Simulation summary

SrAg$_2$H in P-6m2 by r2SCAN meta-GGA → density 6.30 g/cm3, cohesive energy per atom 2.65 eV per atom, DOS(E$_F$) 0.253 per eV per atom
BiSbO$_3$ in P2$_1$/c by r2SCAN+rVV10 → density 7.45 g/cm3, E$_{hull}$ (compound itself excluded from the hull) 30 meV atom⁻¹, cohesive energy per atom 4.18 eV per atom
KNa$_7$Be$_4$I$_{16}$ in Pm by r2SCAN meta-GGA → net magnetization 0.0 μB/atom
Li$_4$HCl$_3$ in Pm-3m by PBE+D3(BJ) (remark: doubtful: it includes the strain energy of another functional's geometry) → excess enthalpy over a mechanical mixture of Fm-3m LiCl and Fm-3m LiH 86.64 meV atom⁻¹